First-principles data

wurtzite GaN was studied in r2SCAN+rVV10, where its cell volume V (4 atoms) equals 45.40 Å³.

Within DFT-r2SCAN, Ga2C (space group P63/mmc) is found to have a unit-cell volume of 81.99 Å³ and a number of atoms in the cell of 6.